DFT results

Hf2N2O (I4/mmm) by vdW-DF3-opt1 => unit cell volume (Z = 2) 172.9 Å³
YInCu (I4mm) by r2SCAN+SOC => unit-cell volume (6 atoms) 126.0 Å³, volume per atom 20.99 Å³
PbZrO3 (Cm) by r2SCAN => conventional cell volume (20 atoms) 291.5 Å³
ferroelectric LiNbO3 (R3c) by PBE => cell volume (hexagonal axes) 325.7 Å³, number of atoms in the cell 30
InAlO3 (R32) by MACE-MPA-0 (machine-learned potential) => volume of the conventional unit cell (hexagonal axes, Z = 6) 325.4 Å³, volume per atom 10.85 Å³
KNaMgZnP2 (Pmm2) by PBEsol => volume of the unit cell (6 atoms) 129.8 Å³, volume per atom 21.63 Å³
Ag4InSn2Sb (I4/mmm) by vdW-DF2 => cell volume (16 atoms) 448.3 Å³
ScCrAs2 (R-3m) by SevenNet-l3i5 (machine-learned potential) => volume of the unit cell (hexagonal axes) 223.8 Å³, number of formula units Z 3
antifluorite Na2Te by r2SCAN => unit cell volume 386.4 Å³, number of atoms in the cell 12
cubic ReO3 (Pm-3m) by AM05 => cell volume V 53.00 Å³, number of atoms in the cell 4
Ni2InSbO6 (R3) by r2SCAN => unit cell volume (hexagonal axes, 30 atoms) 330.9 Å³, volume per atom 11.03 Å³
Co2TiSi2 (I4/mmm) by LDA => unit-cell volume 122.2 Å³, number of atoms in the cell 10
YInSe2 (R3m) by HSE06 => unit cell volume (hexagonal axes, 12 atoms) 346.7 Å³
Cs8AuTl6In5 (P63/m) by r2SCAN+rVV10 => cell volume V (Z = 2) 1704 Å³
γ''-NbNi3 (I4/mmm) by LDA => unit cell volume (Z = 2) 92.63 Å³
HgSnSe (P3m1) by r2SCAN => conventional cell volume 87.38 Å³, number of formula units Z 1
BaSrPbSnO6 (I-4) by SevenNet-l3i5 (machine-learned potential) => unit-cell volume (20 atoms) 302.0 Å³, volume per atom 15.10 Å³
Cs2PbSnI6 (Pmc21) by PET-OMAD-S+D3(BJ) (machine-learned potential) => cell volume (20 atoms) 794.0 Å³, volume per atom 39.70 Å³
BaCd3Te4 (Cmmm) by PET-MAD-S 1.6 (machine-learned potential) => cell volume V (Z = 2) 510.6 Å³
Au2B3 (P63/mmc) by PBE => volume of the unit cell 121.8 Å³, number of atoms in the cell 10, volume per atom 12.18 Å³
Nb2PdSe6 (C2/m) by r2SCAN => unit cell volume 420.3 Å³, number of atoms in the cell 18
Sr8ZrTi6TeO24 (P1) by r2SCANh => volume of the unit cell (40 atoms) 502.4 Å³
NdZn2 (Imma) by r2SCAN => unit-cell volume 253.1 Å³, number of atoms in the cell 12
C7H8N2O8 (P-1) by r2SCAN+rVV10 => unit cell volume (Z = 2) 443.5 Å³, volume per atom 8.870 Å³